With DFT-r2SCAN, we obtain for ZnAg2 (space group I4/mmm, No. 139) (ε_biax = +2.4% in the (100) plane) a lattice strain Δd/d0 of the (100) planes of -3.631 %.